Calculated properties

When orthorhombic CoRh$_2$Pt$_5$ (No. 69) is calculated with DFT (r2SCAN), the plasma frequency is 5.27 eV, the rms Fermi velocity is 3.83 ×10⁵ m/s, the resistivity times mean free path is 7.86 ×10⁻¹⁶ Ω m², the lowest plasma frequency is 5.04 eV, the highest plasma frequency is 5.41 eV and the resistivity times mean free path along best axis is 7.71 ×10⁻¹⁶ Ω m². When Pt2Ge (Pnma) is calculated with DFT (r2SCAN), the plasma frequency is 4.52 eV, the rms Fermi velocity is 7.53 ×10⁵ m/s, the resistivity times mean free path is 18.9 ×10⁻¹⁶ Ω m², the lowest plasma frequency is 4.24 eV, the highest plasma frequency is 5.00 eV and the resistivity times mean free path along best axis is 15.8 ×10⁻¹⁶ Ω m². We ran DFT (r2SCAN) on TaNb3In (C2/m) and found that its plasma frequency is 3.26 eV, its rms Fermi velocity is 2.75 ×10⁵ m/s, its resistivity times mean free path is 13.9 ×10⁻¹⁶ Ω m², its lowest plasma frequency is 3.07 eV, its highest plasma frequency is 3.51 eV and its resistivity times mean free path along best axis is 11.8 ×10⁻¹⁶ Ω m². We ran DFT (r2SCAN) on Ba6Ir2Au (P-31m) and found that its plasma frequency is 1.98 eV, its rms Fermi velocity is 3.41 ×10⁵ m/s, its resistivity times mean free path is 45.3 ×10⁻¹⁶ Ω m², its lowest plasma frequency is 1.75 eV, its highest plasma frequency is 2.38 eV and its resistivity times mean free path along best axis is 30.4 ×10⁻¹⁶ Ω m².